Calculated properties

rhombohedral AuCuO₂ (space group R3̄m) | HSE06 | cell volume V (hexagonal axes) 169.2 Å³ | number of atoms in the cell 12